DFT results

Within TM, W2CuNi (P4/mmm) is found to have a near-Fermi-level density of states (DOS, window half-width ≈ 0.2 eV) of 1.007 states/eV per atom and a Fermi-surface average of vF of 3.250 10⁵ m/s. Ta3Au (P4/mmm) was studied in DFT-LDA, where its near-Fermi-level density of states (DOS, window half-width ≈ 0.2 eV) equals 0.860 states/eV per atom and its Fermi-surface average of vF equals 3.947 10⁵ m/s.